rhombohedral TaLi2AsO6 [R3] by PET-OMat-S (machine-learned potential) -> unit-cell volume (hexagonal axes, 30 atoms) 295.4 Å³
tetragonal CoVAs [P4/nmm] by DFT-PBEsol -> volume of the unit cell 76.60 Å³, number of formula units Z 2